Calculated properties

When orthorhombic Cr₂Pd₃Pt₃ (space group #69) is calculated with r2SCAN, the unit cell volume is 470.8 Å³, the number of atoms in the cell is 32 and the volume per atom is 14.71 Å³.

We ran r2SCAN on MgCdHgTe3 (space group Cm) and found that its unit cell volume (Z = 2) is 417.8 Å³ and its volume per atom is 34.82 Å³.

We ran r2SCAN on tetragonal Hf₂Co (space group #140) and found that its unit cell volume (Z = 4) is 215.0 Å³.

When orthorhombic Zr₇Cu₂Te₂ (space group #44) is calculated with r2SCAN, the cell volume (22 atoms) is 476.3 Å³.

We ran PBE on monoclinic Ag₇In₃ (space group #5) and found that its conventional cell volume is 387.3 Å³, its number of formula units Z is 2 and its volume per atom is 19.36 Å³.

When hexagonal Ni (space group #194) is calculated with PBEsol, the unit-cell volume is 41.58 Å³ and the number of atoms in the cell is 4.

When orthorhombic Co₃Cu (space group #65) is calculated with PBEsol, the unit-cell volume is 84.88 Å³, the number of atoms in the cell is 8 and the volume per atom is 10.61 Å³.

When orthorhombic Nb₃V₅Pd (space group #44) is calculated with r2SCAN, the unit-cell volume (18 atoms) is 271.7 Å³.

When monoclinic Ba₃RuO₆ (space group #12) is calculated with r2SCAN, the unit-cell volume (20 atoms) is 333.6 Å³ and the volume per atom is 16.68 Å³.

We ran r2SCAN on orthorhombic Pb₂Zn₆Se₄Te₃S (space group #42) and found that its volume of the conventional unit cell is 1782 Å³ and its number of formula units Z is 4.

When NbW6Al (space group C2/m) is calculated with HISS, the conventional cell volume (16 atoms) is 252.6 Å³.

We ran MACE-MPA-0 (machine-learned potential) on rhombohedral RbSmO₂ (space group #166) and found that its conventional cell volume (hexagonal axes, 12 atoms) is 224.6 Å³.